Simulation summary

[r2SCAN+rVV10] CsLi2Sb in Pmmn: CBM effective mass = 0.31 mₑ
[r2SCAN] HfGaAcO₅ in C2/c: energy above the ground-state hull = 14 meV/atom, cohesive energy E_c = 6.64 eV atom⁻¹, mass density = 8.02 g/cm3, formation energy per atom including spin-orbit coupling = -3.272 eV atom⁻¹
[r2SCAN + spin-orbit coupling] IrRhNi₃ in P1̄: magneto-crystalline anisotropy energy density K_MCA = 8.96 MJ/m³, E_MAE = 0.68 meV per magnetic atom, magnetocrystalline anisotropy field μ₀H_A = 32 T, κ (magnetic hardness) = 4.79, upper limit of the energy product = 98 kJ/m³, spin magnetization = 0.70 T
[r2SCAN] Mn₃As in Cmcm, neutral Mn monovacancy (V_Mn), 4c site (0, 0.81, 0.25), under Mn-rich conditions: defect formation energy (no ionic relaxation) = 0.69 eV, ΔM_tot = 6.8 μ_B
[r2SCAN+rVV10] SnGaBr₅ in Cc: energy above the ground-state hull = 53 meV/atom, cohesive energy E_c = 2.82 eV atom⁻¹, mass density = 4.05 g/cm3, formation energy per atom including spin-orbit coupling = -0.828 eV atom⁻¹
[r2SCAN] In₃Cu₂La₃ in P6̄2m: Cu quadrupolar coupling magnitude = 23.6 MHz, highest NQR transition frequency for Cu = 11.8 MHz, electric field gradient V_zz at In = -9.63 ×10²¹ V/m², electric field gradient asymmetry η at the indium nucleus = 0.14, In quadrupolar coupling magnitude = 180 MHz, highest NQR transition frequency for In = 29.9 MHz
[r2SCAN] RuMgSbO₆ in P4₂nm: phonon cutoff frequency = 791 cm⁻¹, average phonon frequency = 404 cm⁻¹, θ_D (from mean phonon frequency) = 775 K, largest phonon DOS gap = 17 cm⁻¹, E_ZPE = 75.2 meV/atom, specific heat c_v at 298 K = 0.473 J g⁻¹ K⁻¹
[r2SCAN] AlCuLu in P6₃/mmc: ρλ along the c-axis = 6.887 10⁻¹⁶ Ω m²